{"compound": "Hf3Ni8Ga", "space_group": "R3m", "method": "DFT (r2SCAN)", "mean Bader charge (Hf) [e]": 1.55, "mean Bader charge (Ni) [e]": -0.58, "mean Bader charge (Ga) [e]": 0.01}
{"compound": "TiPt3", "space_group": "P63/mmc", "method": "DFT (r2SCAN)", "mean Bader charge (Ti) [e]": 1.70, "mean Bader charge (Pt) [e]": -0.57}
{"compound": "Sr2Ca3LaTe6", "space_group": "C2/m", "method": "r2SCAN+rVV10", "mean Bader charge (Sr) [e]": 1.45, "mean Bader charge (Ca) [e]": 1.46, "mean Bader charge (La) [e]": 1.61, "mean Bader charge (Te) [e]": -1.48}
{"compound": "ZnZrHf", "space_group": "Fmmm", "method": "DFT (r2SCAN)", "mean Bader charge (Hf) [e]": 0.42, "mean Bader charge (Zr) [e]": 0.79, "mean Bader charge (Zn) [e]": -1.21}
{"compound": "NpNa₂Se₃", "space_group": "C2/m", "method": "r2SCAN+rVV10", "mean Bader charge (Na) [e]": 0.86, "mean Bader charge (Np) [e]": 1.92, "mean Bader charge (Se) [e]": -1.21}
{"compound": "AgCu₂Pd₆", "space_group": "Fmmm", "method": "DFT (r2SCAN)", "mean Bader charge (Pd) [e]": -0.10, "mean Bader charge (Cu) [e]": 0.27, "mean Bader charge (Ag) [e]": 0.09}
{"compound": "ScNiRh4In2", "space_group": "P4/mmm", "method": "DFT (r2SCAN)", "mean Bader charge (Sc) [e]": 1.60, "mean Bader charge (Ni) [e]": 0.25, "mean Bader charge (Rh) [e]": -0.74, "mean Bader charge (In) [e]": 0.56}
{"compound": "Al₂Ga₂MgSr", "space_group": "P3̄m1", "method": "DFT (r2SCAN)", "mean Bader charge (Sr) [e]": 1.32, "mean Bader charge (Mg) [e]": 1.52, "mean Bader charge (Ga) [e]": -1.80, "mean Bader charge (Al) [e]": 0.38}
{"compound": "Au₂Cu₂Ni", "space_group": "C2/m", "method": "DFT (r2SCAN)", "mean Bader charge (Ni) [e]": 0.23, "mean Bader charge (Cu) [e]": 0.28, "mean Bader charge (Au) [e]": -0.39}
{"compound": "Mo₃V₅", "space_group": "P4/mmm", "method": "DFT (r2SCAN)", "mean Bader charge (V) [e]": 0.45, "mean Bader charge (Mo) [e]": -0.76}
{"compound": "Au₂Gd", "space_group": "I4/mmm", "method": "DFT (r2SCAN)", "mean Bader charge (Gd) [e]": 1.68, "mean Bader charge (Au) [e]": -0.84}
{"compound": "UB2O6", "space_group": "C2/c", "method": "r2SCAN+rVV10", "mean Bader charge (U) [e]": 3.12, "mean Bader charge (B) [e]": 2.44, "mean Bader charge (O) [e]": -1.33}
{"compound": "ScYSr₂S₄", "space_group": "P2/m", "method": "DFT (r2SCAN)", "mean Bader charge (Sr) [e]": 1.41, "mean Bader charge (Y) [e]": 1.85, "mean Bader charge (Sc) [e]": 1.69, "mean Bader charge (S) [e]": -1.59}
{"compound": "ScPt3Zn2", "space_group": "P-3m1", "method": "DFT (r2SCAN)", "mean Bader charge (Sc) [e]": 1.69, "mean Bader charge (Pt) [e]": -0.96, "mean Bader charge (Zn) [e]": 0.60}
{"compound": "Sn₂MnSr₂O₈", "space_group": "C2/m", "method": "r2SCAN+U", "mean Bader charge (Sr) [e]": 1.65, "mean Bader charge (Mn) [e]": 2.02, "mean Bader charge (Sn) [e]": 2.50, "mean Bader charge (O) [e]": -1.29}
{"compound": "Pd₄SrBa₂Sb₃", "space_group": "P4̄m2", "method": "r2SCAN+rVV10", "mean Bader charge (Ba) [e]": 1.27, "mean Bader charge (Sr) [e]": 1.28, "mean Bader charge (Pd) [e]": -0.70, "mean Bader charge (Sb) [e]": -0.33}